Simulation summary

Q: What does r²SCAN give for KAcCuO$_3$ in C2/m, no. 12?
A: The mean spins with what they induce (Cu) is 0.56 μB.

Task: estimate the r²SCAN result for Na$_3$Cr$_3$GeSe$_8$ in R-3m, no. 166.
Answer: mean spins with what they induce (Cr) 3 μB